Calculated properties

Ag2P2Th (P-3m1, No. 164) by r2SCAN meta-GGA → r²SCAN energy gap without spin-orbit interaction 1.24 eV
MoO6PoZn (P2_12_12, No. 18) by r2SCAN meta-GGA → r²SCAN energy gap without spin-orbit interaction 3.06 eV
Br2Cl3Cs5 (C2/m, No. 12) by r2SCAN meta-GGA → r²SCAN energy gap without spin-orbit interaction 5.15 eV
LiPb4Rb3 (Cmcm, No. 63) by r2SCAN meta-GGA → r²SCAN energy gap without spin-orbit interaction 0.55 eV